{"formula": "zirconium titanium gallium silicide (Zr₃Ti₃Ga₂Si)", "sg": "P6̄2m", "xc": "r2SCAN", "Fermi-level density of states [per eV per atom]": 0.84}
{"formula": "magnesium cadmium zinc oxide (MgCdZnO₃)", "sg": "P2₁/m", "xc": "PET-OMAD-S (machine-learned potential)", "mean atomic volume [Å^3/atom]": 10.7}
{"formula": "intermetallic Y₃Rh", "sg": "Cmcm", "xc": "r2SCAN", "magnetization M [Bohr magnetons per atom]": 0.18}
{"formula": "GeNb₁₂SbSn₂", "sg": "Fm3̄", "xc": "r2SCAN", "crystal density [g/cm³]": 8.81, "E_coh per atom [eV atom⁻¹]": 5.92, "Fermi-level density of states [per eV per atom]": 1.054}
{"formula": "beryllium zinc telluride (BeZn₂Te₃)", "sg": "P3m1", "xc": "HSE06", "calculated VBM–CBM gap [eV]": 2.74}
{"formula": "intermetallic MgHfZr₂", "sg": "P4/mmm", "xc": "r2SCAN", "450 nm reflectance [%]": 59, "550 nm reflectance [%]": 59, "633 nm reflectance [%]": 61, "650 nm reflectance [%]": 61}
{"formula": "calcite-type AlBO3", "sg": "R-3c", "xc": "HSE06+D3", "magnetization M [Bohr magnetons per atom]": 0.00}
{"formula": "intermetallic Zr₄Ni₃Rh", "sg": "Pmm2", "xc": "r2SCAN", "crystal density [g/cm³]": 7.86, "energy relative to competing phases [meV per atom]": 11, "E_coh per atom [eV atom⁻¹]": 5.80, "Fermi-level density of states [per eV per atom]": 0.68}
{"formula": "GePdS₂Se", "sg": "C2/m", "case": "temp. 600 K", "xc": "r²SCAN+rVV10", "median group speed of heat-carrying modes in the direction of poorest heat conduction [km/s]": 1.0, "median τ of heat-carrying phonons along the direction of lowest κ [ps]": 18}
{"formula": "Y3Mg2Au3In", "sg": "Amm2", "xc": "r2SCAN", "modulus of elasticity in shear [GPa]": 31.4, "Young's modulus E [GPa]": 83.6, "ν": 0.33, "crystal density [g/cm³]": 8.31, "incompressibility K [GPa]": 82.0, "universal elastic anisotropy (A_U)": 1.0}
{"formula": "MgAgZn2", "sg": "Cmmm", "xc": "r²SCAN+D4", "density of electronic states g(E) within roughly 0.2 eV on either side of the Fermi level [states/eV per atom]": 0.269, "mean carrier speed at the Fermi energy [10⁵ m/s]": 11.09}
{"formula": "uranium rhenium carbide (U₂Re₂C₃)", "sg": "C2/m", "xc": "r2SCAN", "plasma frequency ω_p [eV]": 1.43, "rms Fermi velocity ⟨v_F²⟩^(1/2) [×10⁵ m/s]": 1.53, "ρ_0λ product [×10⁻¹⁶ Ω m²]": 39.8, "lowest Drude plasma frequency [eV]": 1.10, "max. plasma freq. [eV]": 1.69, "ρ_0λ along the best axis [×10⁻¹⁶ Ω m²]": 29.0}
{"formula": "Ca2AgSn5", "sg": "I-42m", "xc": "r2SCAN", "real permittivity ε′ at 633 nm": -19, "absorptive part ε_2 of the complex permittivity for 633 nm light": 27}
{"formula": "potassium lanthanum praseodymium telluride (K₃LaPr₂Te₆)", "sg": "C2/m", "xc": "HSE06", "remark": "4f levels left out", "calculated direct band gap [eV]": 2.46, "calculated electronic band gap E_g with SOC included [eV]": 1.72, "calculated minimum vertical band gap in the presence of SOC [eV]": 2.34}
{"formula": "calcium nickel phosphide (CaNi₃P₂)", "sg": "C2/m", "xc": "r2SCAN", "perceptual lightness L*": 75, "color coordinate a*": 0.00, "b*": 6, "metric chroma C*_ab": 6}
{"formula": "a-SiO₂/largely crystalline HfO₂ stack with a dipole layer of 75% Mo/25% Pa oxide", "xc": "r2SCAN", "remark": "a learned potential made the glass", "change in thickness on adding the layer [Å]": 4.216}